DFT results

With PET-OMAD-S (machine-learned potential), we obtain for CdAl2Te4 [I422, No. 97] a lowest optical phonon at the zone centre (negative if imaginary) of -48.37 cm⁻¹. With PBEsol+U, we obtain for BaMnF4 [Cmc21] (remark: signs depend on the cell's orientation) a piezoelectric stress coefficient (e15) of 0.00 C/m², a piezoelectric stress coefficient (e24) of 0.47 C/m², a piezoelectric stress coefficient (e31) of 0.05 C/m², a piezoelectric stress coefficient (e32) of -0.07 C/m² and a piezoelectric stress coefficient (e33) of -0.46 C/m². With r²SCAN, we obtain for YHfNbO6 [P-31c] a density of 6.404 g/cm³, a mean distance to the nearest neighbour of 2.037 Å, a lattice constant a of 5.339 Å, a lattice constant c of 9.584 Å and a mean distance from the Y site to its 6 nearest neighbours of 2.308 Å. With r2SCAN+rVV10, we obtain for C11H12N4 [P-1, No. 2] a mean Bader basin volume (C) of 9.6 Å³, a mean Bader basin volume (H) of 6.5 Å³ and a mean Bader basin volume (N) of 13.7 Å³. Calculations on LaCo3Si2 [Imma, No. 74] with r²SCAN yield an interband ε2 (0.5 eV) of 37, an interband ε2 (0.75 eV) of 52, an interband ε2 (1 eV) of 33, an interband ε2 (1.25 eV) of 30, an interband ε2 (1.5 eV) of 26 and an interband ε2 (2 eV) of 19. Calculations on BaCu2Al [R-3m, No. 166] (+1.5% uniaxial strain along [0001]) with r²SCAN yield a mean transverse strain of -0.173 %. Calculations on the (10-10) face of Y3Ag2Al [P-3m1, No. 164] (4.4 Å film) with r2SCAN+SOC yield a density of states within about 0.2 eV of the Fermi level of 1.088 states/eV per atom. Calculations on the (100) face of BaPd2Sn2 [P4/nmm, No. 129] (4.7 Å film) with r²SCAN yield a surface energy of 0.73 J/m². With r2SCAN+D3(BJ), we obtain for 1T-VS2 an elastic constant C13 of 15.89 GPa, an elastic constant C33 of 50.03 GPa, an elastic constant C44 of 17.27 GPa and a Poisson's ratio (Hill average) of 0.207. Calculations on interstitial Sc in zircon-type ScVO4 [I41/amd] with HSE (remark: further charges may be stable) yield an emission width at 300 K (hole capture at charge +2) of 0.79 eV. Calculations on Ba3TiS5 [I4/mcm, No. 140] with r2SCAN+rVV10 yield an electron mass (in the ab plane) of 2.4 m_e and an electron mass (along c) of 2.0 m_e. With r2SCAN+rVV10, we obtain for C2H11N2O4P [P2_1/c, No. 14] an energy above hull of 61 meV/atom, a cohesive energy of 4.13 eV/atom and a density of 1.62 g/cm³.